{"formula": "BaZn3Sn4O12", "sg": "Im-3", "xc": "DFT-r2SCAN", "occupation n_5p per Sn atom": 0.9, "centre of gravity of the occupied Sn 5p states with respect to the top of the valence band [eV]": -4.01, "occupation n_2p per O atom": 5.2, "centre of gravity of the occupied O 2p states with respect to the top of the valence band [eV]": -2.28}
{"formula": "HgNa2I4", "sg": "Fd-3m", "xc": "r2SCAN+rVV10", "occupation n_5d per Hg atom": 10, "centre of gravity of the occupied Hg 5d states with respect to the top of the valence band [eV]": -5.94, "occupation n_5p per I atom": 5.6, "centre of gravity of the occupied I 5p states with respect to the top of the valence band [eV]": -1.12}
{"formula": "VNi3Te4", "sg": "P-43m", "xc": "DFT-r2SCAN", "occupation n_3d per Ni atom": 8.9, "DOS-weighted average of E − E_F over occupied Ni 3d states [eV]": -1.74, "occupation n_3d per V atom": 4.0, "DOS-weighted average of E − E_F over occupied V 3d states [eV]": -1.71, "occupation n_5s per Te atom": 1.8, "DOS-weighted average of E − E_F over occupied Te 5s states [eV]": -11.66}
{"formula": "NiCdK2F6", "sg": "Fm-3m", "xc": "r2SCAN+U", "occupation n_3p per K atom": 6.0, "centre of gravity of the occupied K 3p states with respect to the top of the valence band [eV]": -11.46, "occupation n_4d per Cd atom": 9.9, "centre of gravity of the occupied Cd 4d states with respect to the top of the valence band [eV]": -5.95, "occupation n_3d per Ni atom": 8.1, "centre of gravity of the occupied Ni 3d states with respect to the top of the valence band [eV]": -1.75}
{"formula": "KTlSeO4", "sg": "Cmcm", "xc": "DFT-r2SCAN", "occupation n_4p per Se atom": 1.4, "centre of gravity of the occupied Se 4p states with respect to the top of the valence band [eV]": -5.50, "occupation n_2p per O atom": 4.9, "centre of gravity of the occupied O 2p states with respect to the top of the valence band [eV]": -2.40}
{"formula": "Ba3Cu2O4Cl2", "sg": "Pmma", "xc": "r2SCAN+U", "occupation n_3p per Cl atom": 5.8, "centre of gravity of the occupied Cl 3p states with respect to the top of the valence band [eV]": -3.03}
{"formula": "AuYOTe", "sg": "Cmme", "xc": "DFT-r2SCAN", "occupation n_5s per Te atom": 1.8, "centre of gravity of the occupied Te 5s states with respect to the top of the valence band [eV]": -11.68, "occupation n_5p per Te atom": 4.6, "centre of gravity of the occupied Te 5p states with respect to the top of the valence band [eV]": -2.94}
{"formula": "OsSi2", "sg": "Cmce", "xc": "DFT-r2SCAN", "occupation n_5d per Os atom": 7.3, "centre of gravity of the occupied Os 5d states with respect to the top of the valence band [eV]": -3.30, "occupation n_3p per Si atom": 2.7, "centre of gravity of the occupied Si 3p states with respect to the top of the valence band [eV]": -4.92}
{"formula": "Tl4Ac3Li2", "sg": "C2/m", "xc": "DFT-r2SCAN", "occupation n_6p per Tl atom": 2.2, "DOS-weighted average of E − E_F over occupied Tl 6p states [eV]": -1.74}
{"formula": "GaIBr", "sg": "P1", "xc": "r2SCAN+rVV10", "occupation n_4s per Ga atom": 1.1, "centre of gravity of the occupied Ga 4s states with respect to the top of the valence band [eV]": -6.15, "occupation n_4p per Ga atom": 1.7, "occupation n_5p per I atom": 5.1, "centre of gravity of the occupied I 5p states with respect to the top of the valence band [eV]": -1.58, "occupation n_4p per Br atom": 5.3}
{"formula": "MgIrCuSn", "sg": "F-43m", "xc": "DFT-r2SCAN", "occupation n_5d per Ir atom": 8.5, "DOS-weighted average of E − E_F over occupied Ir 5d states [eV]": -2.70, "occupation n_3d per Cu atom": 9.8, "DOS-weighted average of E − E_F over occupied Cu 3d states [eV]": -3.49, "occupation n_5s per Sn atom": 1.4, "DOS-weighted average of E − E_F over occupied Sn 5s states [eV]": -8.85}
{"formula": "NaCsSb2", "sg": "Pnma", "xc": "r2SCAN+rVV10", "occupation n_5p per Cs atom": 6.0, "DOS-weighted average of E − E_F over occupied Cs 5p states [eV]": -9.72, "occupation n_5s per Sb atom": 1.7, "DOS-weighted average of E − E_F over occupied Sb 5s states [eV]": -9.31, "occupation n_5p per Sb atom": 3.8, "DOS-weighted average of E − E_F over occupied Sb 5p states [eV]": -2.50}